1. Mn5(TeO3)4Cl2 (P21/c): r2SCAN+U+rVV10 net spin moment with SOC 5.00 μB per formula unit
2. GaNb4Te8 (R3m): r2SCAN+rVV10 net spin moment with SOC 0.99 μB per formula unit
3. Y6NiSn2 (P-62m): DFT (r2SCAN) net spin moment with SOC 3.46 μB per formula unit
4. Zr11Pt4Zn9 (Cmmm): DFT (r2SCAN) net spin moment with SOC 1.26 μB per formula unit